CdHg₃S₃Te (R3m) by LDA → cell volume (hexagonal axes) 648.7 Å³, number of formula units Z 3
Cs₃InSn₄ (Cmcm) by r2SCAN → cell volume (32 atoms) 1573 Å³
CuIrMnTi (P4₂/mmc) by r2SCAN (remark: doubtful) → cell volume 110.0 Å³, number of atoms in the cell 8
Ag₂Cl₈SnY (P2/m) by r2SCAN+rVV10 → cell volume (Z = 1) 311.2 Å³, volume per atom 25.93 Å³
Al₅As₂NP₂ (R3m) by PET-MAD-S 1.6 (machine-learned potential) → cell volume (hexagonal axes) 577.7 Å³, number of atoms in the cell 30, volume per atom 19.26 Å³
O₆P₂Zr (R-3) by vdW-DF3-opt2 → cell volume (hexagonal axes) 406.9 Å³, number of formula units Z 3, volume per atom 15.07 Å³
Cr₇Nd₈NiO₂₄ (P-1) by r2SCAN+U → cell volume 462.0 Å³, number of formula units Z 1
AgAlCuTi (P4mm) by EAM (force field) → cell volume 64.53 Å³, number of formula units Z 1
lithium tungsten oxide (Fd-3m) by r2SCAN+U → cell volume (Z = 8) 603.1 Å³
AlMg₂Zr₂ (I4/mmm) by HSE12 → cell volume (10 atoms) 210.7 Å³
NpPd₈ (I4/mmm) by r2SCAN → cell volume 288.7 Å³, number of formula units Z 2, volume per atom 16.04 Å³
Mo₃N₄Nb (C2/m) by PBEsol → cell volume (16 atoms) 159.8 Å³
AgCsMgSe₂ (Cmme) by N12 → cell volume 602.1 Å³, number of atoms in the cell 20
Fe₃Pd (Immm) by MACE-MPA-0 (machine-learned potential) → cell volume 103.9 Å³, number of atoms in the cell 8
N₂VW (P3m1) by MACE-MPA-0 (machine-learned potential) → cell volume 43.41 Å³, number of formula units Z 1, volume per atom 10.85 Å³
BiSbSeTe₂ (R3m) by PBE+D3(BJ) → cell volume (hexagonal axes) 460.5 Å³, number of atoms in the cell 15